Simulation summary

| Compound | Space group | Theory | Energy separation between the two highest valence bands [eV] |
|---|---|---|---|
| AlF$_{8}$Pb$_{2}$Tl | #2 | DFT (r2SCAN) | 0.02 |
| KEr$_2$CuSe$_4$ | Cmcm | DFT (r2SCAN) | 0.08 |